Computed values

DD-RSH-CAM with spin-orbit coupling predicts that AlZn2PSe2 [Cmc21, orthorhombic] has a theoretical E_gap of 3.43 eV.

HSE12+SOC gives GaPtCa2N [P4/mmm, tetragonal] a min. optical phonon freq. at Γ (imag. as negative) of -37.46 cm^-1.